First-principles data

the titanium niobium gallium hydride Ti2NbGaH (P4/mmm) was studied in a learned potential, on a structure that the potential relaxed and DFT didn't, where its volume by a learned potential, on a structure that it relaxed and DFT didn't equals 13.46 Å³ per atom, its formation energy by a learned potential, on a structure that it relaxed and DFT didn't equals -0.360 eV per atom and its energy above rivals by a learned potential, on a structure that it relaxed and DFT didn't equals 47 meV per atom.